Computed values

Crystal, Space group, Functional, Result
BiI3, P6_322, r²SCAN+rVV10, conventional cell volume 333.2 Å³; number of atoms in the cell 8; volume per atom 41.65 Å³
AlCuSe8Ti4, F-43m, PET-OMat-S (machine-learned potential), volume of the unit cell (Z = 4) 1211 Å³
DyPbPd, P-62m, r2SCAN meta-GGA, volume of the conventional unit cell (Z = 3) 202.0 Å³; volume per atom 22.44 Å³
HfN2Ti3Zr4, Fmmm, HSE03, unit cell volume 673.6 Å³; number of formula units Z 4